- rhodium metal, Rh-vacancy-assisted migration of Rh-site In: r2SCAN three-dimensional migration energy 1.97 eV, highest transition-state energy among solute hops 0.84 eV, activation energy of the diffusion coefficient 3.53 eV, energy required to form a vacancy 1.81 eV, solute-vacancy binding energy (positive when binding is favorable) 0.25 eV
- magnesium oxide, interstitial Cl (Cl_{i}) diffusion, charge state -1: HSE06 (remark: this method missed its lab check) three-dimensional diffusion barrier 0.94 eV
- zinc oxide, interstitial Ge (Ge_{i}) diffusion, charge state +2: r2SCAN (remark: In r2SCAN a form with the displaced host atom further from the guest, or the host further rearranged, lies up to 0.3 eV below the lowest compact form; this method missed its lab check) activation energy for migration in the (0 0 1) plane 0.62 eV
- silica, interstitial B (B_{i}) diffusion, α-quartz, charge state +3: r2SCAN (remark: this method missed its lab check) activation energy for migration along [0 0 1] 0.69 eV
- boron nitride, interstitial C (C_{i}) diffusion, zinc-blende, charge state +2: RPA+ on HSE06's orbitals (remark: this method missed its lab check) three-dimensional diffusion barrier 1.48 eV
- carbon, interstitial La (La_{i}) diffusion, diamond-cubic, charge state +3: RPA+ on r2SCAN's orbitals (remark: In r2SCAN, with 2 unpaired electrons, a form that isn't compact lies up to 1.6 eV below the one that the barrier counts from; r2SCAN's gap at that k-point is only 0.25 eV in one structure, and the RPA is unsure at small gaps; r2SCAN's own value at that k-point differs by 0.38 eV from that with the cell's usual sampling, so the defect's levels disperse or its state differs) three-dimensional diffusion barrier 2.34 eV
- Ba4HfTi3O12 (I4mm), O migration by the vacancy mechanism, charge: -2, path: the easiest: HSE06 on a learned potential's paths migration energy 0.53 eV
- aluminum, interstitial He (He_{i}) diffusion: r2SCAN three-dimensional migration energy 0.12 eV